| formula | symmetry | method | mean electron effective mass [m_e] |
|---|---|---|---|
| Na4MgU3N8 (sodium magnesium uranium nitride) | R-3m, #166 | r²SCAN | 4.20 |
| IrSbAs | P21/c | r²SCAN | 0.44 |